[r²SCAN+rVV10] NaTbO2 (I41/amd), (100) surface (remark: 4f levels left out): semilocal electron affinity χ = E_vac − E_C = 0.19 eV, E_vac − E_VBM (semilocal DFT) = 4.86 eV